Computed values

1. K2LiInAs2 (Cmce): r2SCAN+rVV10 shifted to the HSE06 gap calculated blueshift of the absorption onset from the bandgap 0.12 eV, direct absorption edge (α = 10 μm⁻¹) 2.39 eV, optical absorption coefficient for vertical transitions at a wavelength of 589 nm 5.7 per μm, limiting efficiency of a 0.5-micrometre-thick solar cell based on the direct absorption spectrum 28.4 %
2. Br1 Po1 Sc1 (Pmmn): r2SCAN+rVV10 shifted to the HSE06 gap calculated blueshift of the absorption onset from the bandgap 0.60 eV, direct absorption edge (α = 10 μm⁻¹) 2.16 eV, optical absorption coefficient for vertical transitions at a wavelength of 589 nm 8.2 per μm, limiting efficiency of a 0.5-micrometre-thick solar cell based on the direct absorption spectrum 15.4 %
3. Au1 Cl6 Cu1 Rb1 (P1): r2SCAN+rVV10 shifted to the HSE06 gap calculated blueshift of the absorption onset from the bandgap 0.03 eV, direct absorption edge (α = 10 μm⁻¹) 2.83 eV, optical absorption coefficient for vertical transitions at a wavelength of 589 nm 0.00 per μm, limiting efficiency of a 0.5-micrometre-thick solar cell based on the direct absorption spectrum 9.2 %
4. K3 Np1 Sb2 Se6 (C2/m): r2SCAN+rVV10 shifted to the HSE06 gap calculated blueshift of the absorption onset from the bandgap 0.37 eV, direct absorption edge (α = 10 μm⁻¹) 3.16 eV, optical absorption coefficient for vertical transitions at a wavelength of 589 nm 0.073 per μm, limiting efficiency of a 0.5-micrometre-thick solar cell based on the direct absorption spectrum 13.7 %
5. Bi2 Ni4 Sb2 Ti3 (I-42m): r2SCAN shifted to the HSE06 gap calculated blueshift of the absorption onset from the bandgap 0.62 eV, direct absorption edge (α = 10 μm⁻¹) 1.47 eV, optical absorption coefficient for vertical transitions at a wavelength of 589 nm 72 per μm, limiting efficiency of a 0.5-micrometre-thick solar cell based on the direct absorption spectrum 13.5 %
6. Cl6 Cu1 Sc1 Tl1 (C2): r2SCAN+rVV10 shifted to the HSE06 gap calculated blueshift of the absorption onset from the bandgap 0.07 eV, direct absorption edge (α = 10 μm⁻¹) 2.42 eV, optical absorption coefficient for vertical transitions at a wavelength of 589 nm 0.00 per μm, limiting efficiency of a 0.5-micrometre-thick solar cell based on the direct absorption spectrum 14.0 %
7. Ag2 F2 O1 (C2/m): r2SCAN shifted to the HSE06 gap calculated blueshift of the absorption onset from the bandgap 0.21 eV, direct absorption edge (α = 10 μm⁻¹) 2.12 eV, optical absorption coefficient for vertical transitions at a wavelength of 589 nm 8.2 per μm, limiting efficiency of a 0.5-micrometre-thick solar cell based on the direct absorption spectrum 24.6 %
8. Cs4Hg3Cl10 (I4/mmm): r2SCAN+rVV10 shifted to the HSE06 gap calculated blueshift of the absorption onset from the bandgap 1.46 eV, direct absorption edge (α = 10 μm⁻¹) 3.73 eV, optical absorption coefficient for vertical transitions at a wavelength of 589 nm 0.00 per μm, limiting efficiency of a 0.5-micrometre-thick solar cell based on the direct absorption spectrum 3.9 %
9. Mo1 Se2 Te2 W1 (P-3m1): r2SCAN+rVV10 shifted to the HSE06 gap calculated blueshift of the absorption onset from the bandgap 0.54 eV, direct absorption edge (α = 10 μm⁻¹) 1.70 eV, optical absorption coefficient for vertical transitions at a wavelength of 589 nm 26 per μm, limiting efficiency of a 0.5-micrometre-thick solar cell based on the direct absorption spectrum 18.7 %
10. GeSe (R3m): r2SCAN shifted to the HSE06 gap calculated blueshift of the absorption onset from the bandgap 0.29 eV, direct absorption edge (α = 10 μm⁻¹) 1.44 eV, optical absorption coefficient for vertical transitions at a wavelength of 589 nm 34 per μm, limiting efficiency of a 0.5-micrometre-thick solar cell based on the direct absorption spectrum 15.9 %
11. NaCa3RhO6 (R-3c): r2SCAN shifted to the HSE06 gap calculated blueshift of the absorption onset from the bandgap 0.04 eV, direct absorption edge (α = 10 μm⁻¹) 1.42 eV, limiting efficiency of a 0.5-micrometre-thick solar cell based on the direct absorption spectrum 31.9 %
12. Au1 K2 Sb1 (Cmcm): r2SCAN+rVV10 shifted to the HSE06 gap calculated blueshift of the absorption onset from the bandgap 0.39 eV, direct absorption edge (α = 10 μm⁻¹) 2.37 eV, optical absorption coefficient for vertical transitions at a wavelength of 589 nm 3.4 per μm, limiting efficiency of a 0.5-micrometre-thick solar cell based on the direct absorption spectrum 20.6 %
13. In3 O4 P1 (P6_3): r2SCAN shifted to the HSE06 gap calculated blueshift of the absorption onset from the bandgap 1.03 eV, direct absorption edge (α = 10 μm⁻¹) 2.25 eV, optical absorption coefficient for vertical transitions at a wavelength of 589 nm 0.00 per μm, limiting efficiency of a 0.5-micrometre-thick solar cell based on the direct absorption spectrum 8.2 %
14. As4 Br16 Ga4 Hg11 (C2/m): r2SCAN+rVV10 shifted to the HSE06 gap calculated blueshift of the absorption onset from the bandgap 0.27 eV, direct absorption edge (α = 10 μm⁻¹) 2.70 eV, optical absorption coefficient for vertical transitions at a wavelength of 589 nm 0.00 per μm, limiting efficiency of a 0.5-micrometre-thick solar cell based on the direct absorption spectrum 14.7 %
15. Nd1 S3 Y1 (Pnma): r2SCAN shifted to the HSE06 gap (remark: 4f levels left out) calculated blueshift of the absorption onset from the bandgap 0.52 eV, direct absorption edge (α = 10 μm⁻¹) 3.06 eV, optical absorption coefficient for vertical transitions at a wavelength of 589 nm 1.0 per μm, limiting efficiency of a 0.5-micrometre-thick solar cell based on the direct absorption spectrum 12.7 %
16. As1 I1 Se1 (P2_1/c): r2SCAN+rVV10 shifted to the HSE06 gap calculated blueshift of the absorption onset from the bandgap 0.10 eV, direct absorption edge (α = 10 μm⁻¹) 2.56 eV, optical absorption coefficient for vertical transitions at a wavelength of 589 nm 0.00 per μm, limiting efficiency of a 0.5-micrometre-thick solar cell based on the direct absorption spectrum 18.4 %
17. Bi1 K1 Na4 O5 (C2/m): r2SCAN shifted to the HSE06 gap calculated blueshift of the absorption onset from the bandgap 0.24 eV, direct absorption edge (α = 10 μm⁻¹) 3.12 eV, optical absorption coefficient for vertical transitions at a wavelength of 589 nm 0.00 per μm, limiting efficiency of a 0.5-micrometre-thick solar cell based on the direct absorption spectrum 10.5 %
18. Ca2 Ir1 Ni1 O6 (C2/m): r2SCAN+U shifted to the HSE06 gap calculated blueshift of the absorption onset from the bandgap 0.22 eV, direct absorption edge (α = 10 μm⁻¹) 2.17 eV, optical absorption coefficient for vertical transitions at a wavelength of 589 nm 5.7 per μm, limiting efficiency of a 0.5-micrometre-thick solar cell based on the direct absorption spectrum 21.3 %
19. La2 Se4 Sr1 (I-42d): r2SCAN+rVV10 shifted to the HSE06 gap calculated blueshift of the absorption onset from the bandgap 0.21 eV, direct absorption edge (α = 10 μm⁻¹) 3.15 eV, optical absorption coefficient for vertical transitions at a wavelength of 589 nm 0.00 per μm, limiting efficiency of a 0.5-micrometre-thick solar cell based on the direct absorption spectrum 6.6 %
20. Mg2ZnN2 (C2/m): r2SCAN shifted to the HSE06 gap calculated blueshift of the absorption onset from the bandgap 0.06 eV, direct absorption edge (α = 10 μm⁻¹) 3.33 eV, optical absorption coefficient for vertical transitions at a wavelength of 589 nm 2.3 per μm, limiting efficiency of a 0.5-micrometre-thick solar cell based on the direct absorption spectrum 25.0 %
21. Gd2 Li1 Mo1 O6 (C2/m): r2SCAN+U shifted to the HSE06 gap calculated blueshift of the absorption onset from the bandgap 0.36 eV, direct absorption edge (α = 10 μm⁻¹) 3.86 eV, optical absorption coefficient for vertical transitions at a wavelength of 589 nm 0.30 per μm, limiting efficiency of a 0.5-micrometre-thick solar cell based on the direct absorption spectrum 7.3 %
22. Br6 Mn1 Sn1 Tl1 (P312): r2SCAN+U+rVV10 shifted to the HSE06 gap calculated blueshift of the absorption onset from the bandgap 0.09 eV, direct absorption edge (α = 10 μm⁻¹) 0.90 eV, optical absorption coefficient for vertical transitions at a wavelength of 589 nm 1.5 per μm, limiting efficiency of a 0.5-micrometre-thick solar cell based on the direct absorption spectrum 10.7 %
23. Cs3 Sc2 Te6 Y1 (C2/m): r2SCAN shifted to the HSE06 gap with spin–orbit coupling calculated blueshift of the absorption onset from the bandgap 0.67 eV, direct absorption edge (α = 10 μm⁻¹) 2.39 eV, optical absorption coefficient for vertical transitions at a wavelength of 589 nm 1.6 per μm, limiting efficiency of a 0.5-micrometre-thick solar cell based on the direct absorption spectrum 13.0 %
24. Mo1 N3 Y1 (Ama2): r2SCAN shifted to the HSE06 gap calculated blueshift of the absorption onset from the bandgap 0.38 eV, direct absorption edge (α = 10 μm⁻¹) 2.93 eV, optical absorption coefficient for vertical transitions at a wavelength of 589 nm 0.00 per μm, limiting efficiency of a 0.5-micrometre-thick solar cell based on the direct absorption spectrum 12.0 %
25. Bi17 O34 W3 (P1): r2SCAN+U shifted to the HSE06 gap calculated blueshift of the absorption onset from the bandgap 0.52 eV, direct absorption edge (α = 10 μm⁻¹) 3.61 eV, optical absorption coefficient for vertical transitions at a wavelength of 589 nm 2.8 per μm, limiting efficiency of a 0.5-micrometre-thick solar cell based on the direct absorption spectrum 16.1 %
26. As2 Na1 Rb1 Sn2 (P3m1): r2SCAN+rVV10 shifted to the HSE06 gap calculated blueshift of the absorption onset from the bandgap 0.33 eV, direct absorption edge (α = 10 μm⁻¹) 2.06 eV, optical absorption coefficient for vertical transitions at a wavelength of 589 nm 11 per μm, limiting efficiency of a 0.5-micrometre-thick solar cell based on the direct absorption spectrum 20.7 %